First-principles data

crystal  symmetry  case  method  least direct gap by G0W0 from HSE06 [eV]  excess of the least direct gap over the band gap by G0W0 from HSE06 [eV]
ScAl$_{3}$C$_{3}$  P6$_{3}$/mmc, No. 194  start: HSE06  G0W0@HSE06  2.65  1.52
K$_{3}$Ba(C$_{2}$)(CN)$_{3}$  Amm2, No. 38  -  G0W0@HSE06  6.08  0.41
PtHfO4  Cmmm  start: HSE06  G0W0@HSE06  2.88  0.00
BaPtCl$_{6}$  R$\bar{3}$, No. 148  -  G0W0@HSE06  4.48  0.13
ordered Rb$_{0.5}$K$_{0.25}$Na$_{0.25}$S  C2, No. 5  -  G0W0@HSE06  4.61  0.05
Cs$_{2}$VAsO$_{5}$  Pma2, No. 28  -  G0W0@HSE06  4.49  0.00
NaLaMgSb$_{2}$  P2$_{1}$/m, No. 11  start: HSE06  G0W0@HSE06  1.35  0.00
Rb2OsO2Br4  I4/mmm  -  G0W0@HSE06  4.27  0.00
KBiCl$_{2}$F$_{6}$  P6$_{3}$/mmc, No. 194  -  G0W0@HSE06  5.98  0.00